Calculated properties

[DFT-HSE06] rhombohedral perovskite caesium germanium bromide: computed band gap = 1.53 eV
[DFT-r2SCAN] orthorhombic Y2TiO5: thermal pressure at 300 K (a) = 2.9 MPa/K, thermal pressure at 300 K (b) = 3.8 MPa/K, thermal pressure at 300 K (c) = 2.9 MPa/K
[DFT-r2SCAN] digold trioxide (#43): electronic permittivity = 7.95, ionic permittivity = 1.19, refractive index = 2.82, birefringence = 0.720, reflectance below the gap = 0.227, electronic polarisability = 11.0 Å³ per formula unit
[r2SCAN+rVV10] Fr2LiYbBr6 (#225): density = 5.57 g/cm³, formation energy with spin-orbit coupling = -1.976 eV/atom
[DFT-r2SCAN] La4IrO7 (C2/m): nearest neighbours (Ir–O) = 1.97 Å, nearest neighbours (La–O) = 2.31 Å
[DFT-HSE06] ScAlV2O6 (#146): largest atomic moment = 1.54 μB, magnetisation = 0.00 T, lead of parallel spins over the best other order = -9 meV per magnetic atom
[DFT-r2SCAN] Cu2HfTe2Se (#12): electrons per atom (filled shells, Te 5p) = 4.5, band centre from the valence band top (filled shells, Te 5p) = -3.06 eV, electrons per atom (filled shells, Se 4p) = 4.7, band centre from the valence band top (filled shells, Se 4p) = -4.18 eV
[DFT-r2SCAN] Bi2Si3O9 (#176): computed band gap = 4.30 eV